{"formula": "CoZnGeO4", "sg": "P4_122", "xc": "r2SCAN+U", "average electron effective mass [mₑ]": 0.30}
{"formula": "C6H3OP", "sg": "Pnma", "xc": "r2SCAN+rVV10", "B0 [GPa]": 11}
{"formula": "K4La3YS8 (potassium lanthanum yttrium sulfide)", "sg": "R-3m", "xc": "r2SCAN+rVV10", "average electron effective mass [mₑ]": 0.74}
{"formula": "ordered Mg0.25Cd0.75Se0.25Te0.75", "sg": "R3m", "case": "+1.2% [11-20]/[0001] shear strain", "xc": "DFT-HSE06", "remark": "without LO-TO splitting", "highest phonon wavenumber at q = 0 (without LO–TO splitting) [1/cm]": 257}
{"formula": "Dy5Bi3 intermetallic", "sg": "Pnma", "xc": "r2SCAN+rVV10", "N(EF) [per eV per atom]": 0.68}
{"formula": "Hf6CCl12", "sg": "R-3", "xc": "DFT-r2SCAN", "G [GPa]": 22, "elastic modulus (E) [GPa]": 53}
{"formula": "CePtIn", "sg": "P-62m", "case": "(10-10) surface, 19.5 Å film", "xc": "MACE-MPA-0 (machine-learned potential)", "surface energy γ [J m-2]": 1.09}
{"formula": "HgSn4Se8 (mercury tin selenide)", "sg": "R-3m", "xc": "r2SCAN+rVV10", "lightness in the CIE L*a*b* color space": 61, "color coordinate a*": -1, "CIELAB b*": -6, "chroma (C*ab)": 6}
{"formula": "Fe2CdI2Br6", "sg": "P-3", "xc": "DFT-HSE06", "largest magnitude of the magnetisation integrated over one Fe-centred atomic sphere [μ_B]": 3.88, "largest magnitude of the magnetisation integrated over one I-centred atomic sphere [μ_B]": 0.18, "largest magnitude of the magnetisation integrated over one Br-centred atomic sphere [μ_B]": 0.10}
{"formula": "Co4Ti3Ge2Si2", "sg": "Immm", "xc": "DFT-r2SCAN", "zz component of the Co electric-field-gradient tensor in its principal axis system [×10²¹ V/m²]": -3.17, "asymmetry parameter of the electric field gradient at Co": 0.66, "magnitude of the Co quadrupole coupling constant [MHz]": 32.2, "max. NQR freq. (Co) [MHz]": 6.59, "zz component of the Ge electric-field-gradient tensor in its principal axis system [×10²¹ V/m²]": 7.78, "asymmetry parameter of the electric field gradient at Ge": 0.89}
{"formula": "Ba2RhSn intermetallic", "sg": "R3m", "xc": "r2SCAN+rVV10", "DOS(EF) (with SOC) [per eV per atom]": 0.95}
{"formula": "Th3Sb4", "sg": "I-43d", "xc": "r2SCAN+SOC", "remark": "The undoped crystal's own electrons and holes change the coefficient by 10 μV/K or more up to 10¹⁹ per cm³ at 300 K, up to 10²⁰ at 600 K and up to 10²⁰ at 900 K, and the second set's often at heavier doping and lower temperature too. Those values hang on the gap, and on giving electrons and holes the same relaxation time. r2SCAN usually makes a gap too narrow. HSE06 gives these bands a gap of 0.07 eV", "intrinsic conductivity normalised by the relaxation time τ at 300 K [×10¹⁸ per Ω m s]": 0.37, "intrinsic conductivity normalised by the relaxation time τ at 600 K [×10¹⁸ per Ω m s]": 2.5, "intrinsic conductivity normalised by the relaxation time τ at 900 K [×10¹⁸ per Ω m s]": 5.8}
{"formula": "AlB2N3", "sg": "P3m1", "case": "ε_biax = +2% in the (11-20) plane", "xc": "DFT (LDA)", "E_strained − E_unstrained [meV per atom]": 12.99, "avg. in-plane stress (+ = tension) [GPa]": 13.88}
{"formula": "Li2ZrCl6 (lithium hexachlorozirconate)", "sg": "P-31m", "xc": "DFT-r2SCAN", "formation energy per atom [eV per atom]": -2.08}
{"formula": "beta-dizirconium oxide phosphate", "xc": "DFT-r2SCAN", "Zr a-axis RMS displacement at 298 K [Å]": 0.062, "r.m.s. amplitude of vibration of zirconium parallel to the b axis at 298 K [Å]": 0.055, "root mean square atomic displacement (Zr, ∥ c, 298 K) [Å]": 0.060, "P a-axis RMS displacement at 298 K [Å]": 0.065, "r.m.s. amplitude of vibration of phosphorus parallel to the b axis at 298 K [Å]": 0.058, "root mean square atomic displacement (P, ∥ c, 298 K) [Å]": 0.056}
{"formula": "La2MnPd3Sb4", "sg": "P-4m2", "xc": "DFT-r2SCAN", "Pd 4d PDOS per atom integrated over occupied states": 9.4, "occupied Pd 4d band centre relative to EF [eV]": -3.52, "Sb 5s PDOS per atom integrated over occupied states": 1.6, "occupied Sb 5s band centre relative to EF [eV]": -9.97, "Sb 5p PDOS per atom integrated over occupied states": 3.6, "occupied Sb 5p band centre relative to EF [eV]": -3.62}
{"formula": "MoSeBr3", "sg": "P2/c", "xc": "r2SCAN+U+rVV10", "zz component of the Mo electric-field-gradient tensor in its principal axis system [×10²¹ V/m²]": -3.14, "asymmetry parameter of the electric field gradient at Mo": 0.25, "magnitude of the Mo quadrupole coupling constant [MHz]": 1.67, "max. NQR freq. (Mo) [MHz]": 0.496, "zz component of the Se electric-field-gradient tensor in its principal axis system [×10²¹ V/m²]": 27.5, "asymmetry parameter of the electric field gradient at Se": 0.07}
{"formula": "Ba4Nb2O9", "sg": "P-3m1", "case": "electrons", "xc": "r2SCAN+SOC", "Seebeck coefficient at 600 K and a carrier concentration of 1e+18 cm⁻³ [μV/K]": -735, "Seebeck coefficient at 600 K and a carrier concentration of 1e+19 cm⁻³ [μV/K]": -537, "Seebeck coefficient at 600 K and a carrier concentration of 1e+20 cm⁻³ [μV/K]": -339, "Seebeck coefficient at 600 K and a carrier concentration of 1e+21 cm⁻³ [μV/K]": -147}
{"formula": "C10H8AgN3O2", "sg": "P2/c", "case": "holes", "xc": "HSE06+SOC", "Seebeck coefficient at 300 K and a carrier concentration of 1e+18 cm⁻³ [μV/K]": 677, "Seebeck coefficient at 300 K and a carrier concentration of 1e+19 cm⁻³ [μV/K]": 479, "Seebeck coefficient at 300 K and a carrier concentration of 1e+20 cm⁻³ [μV/K]": 282, "Seebeck coefficient at 300 K and a carrier concentration of 1e+21 cm⁻³ [μV/K]": 99}
{"formula": "ordered WGe0.5Si1.5", "sg": "P2_1/m", "case": "(100) facet, film 9.1 angstroms in thickness", "xc": "r2SCAN+SOC", "average DOS within approximately ±0.2 eV of the Fermi level [states/eV per atom]": 0.413}
{"formula": "CsBa3Ir6O19 (cesium barium iridium oxide)", "sg": "R3", "xc": "DFT-r2SCAN", "B0 [GPa]": 118}
{"formula": "ordered Sn0.5Ge0.25Si0.25", "sg": "I-42d", "case": "Mg interstitial", "xc": "DFT-r2SCAN", "excess volume of the cell with one added Mg atom over the pristine cell [Å³]": 26.6, "total magnetic moment of the cell with one extra Mg atom relative to the pristine cell [μ_B]": 0.00}
{"formula": "NiMnTe4 (nickel manganese telluride)", "sg": "P2/m", "xc": "DFT-HSE06", "calculated energy band gap [eV]": 0.00}
{"formula": "HfNb2O7 (hafnium niobium oxide)", "sg": "C2/c", "xc": "r2SCAN+rVV10", "volume per atom [Å^3/atom]": 12.1}
{"formula": "La2ScGe2", "sg": "P4/mbm", "case": "neutral Ge interstitial, 30-atom cell, from the pure elements", "xc": "DFT-PBEsol", "E_form [eV]": -0.42}
{"formula": "IrSn2", "sg": "Fm-3m", "xc": "DFT-r2SCAN", "avg. on-site spring constant k of Ir [N/m]": 135, "avg. on-site spring constant k of Sn [N/m]": 129}
{"formula": "KCN (potassium cyanide)", "sg": "R3m", "xc": "BLYP", "hole eff. mass (directional harmonic avg.) [mₑ]": 3.663}
{"formula": "LuY7O12 (lutetium yttrium oxide)", "sg": "I2_12_12_1", "case": "hole carriers", "xc": "r2SCAN+SOC", "remark": "The holes are so heavy that they may hop rather than move in bands, which the calculation assumes", "(S²σ/τ)_max at T = 300 K [×10¹⁰ W/(m K² s)]": 3.5, "(S²σ/τ)_max at T = 600 K [×10¹⁰ W/(m K² s)]": 3.7, "(S²σ/τ)_max at T = 900 K [×10¹⁰ W/(m K² s)]": 4.2}
{"formula": "HgFe2As2O10H2", "sg": "P2_1/c", "xc": "HSE06, on the structure from r2SCAN+U", "ion-clamped dielectric constant from the HSE06 hybrid functional": 3.77}
{"formula": "FeTiO3 (iron titanium trioxide)", "sg": "P1", "xc": "r2SCAN+U", "Fe a-axis RMS displacement at 298 K [Å]": 0.074, "r.m.s. amplitude of vibration of iron parallel to the b axis at 298 K [Å]": 0.074, "root mean square atomic displacement (Fe, ∥ c, 298 K) [Å]": 0.074, "Ti a-axis RMS displacement at 298 K [Å]": 0.065, "r.m.s. amplitude of vibration of titanium parallel to the b axis at 298 K [Å]": 0.065, "root mean square atomic displacement (Ti, ∥ c, 298 K) [Å]": 0.067}
{"formula": "YIr3P2 (yttrium iridium phosphide)", "sg": "C2/m", "xc": "DFT-r2SCAN", "ωp [eV]": 2.21, "r.m.s. Fermi speed [×10⁵ m/s]": 3.85, "ρλ [×10⁻¹⁶ Ω m²]": 40.6, "ωp,min [eV]": 1.31, "highest plasma frequency ωp in any direction [eV]": 2.70, "ρ × λ (best axis) [×10⁻¹⁶ Ω m²]": 25.8}
{"formula": "NbC (columbium carbide)", "sg": "P4/mmm", "measured": "NbC (NaCl type, Fm-3m): formation enthalpy = -138.2 kJ/mol", "xc": "DFT-r2SCAN", "formation energy per atom [eV per atom]": -0.35}